chalcopyrite cadmium germanium arsenide by DFT (PBEsol) => unit cell volume (Z = 4) 399.5 Å³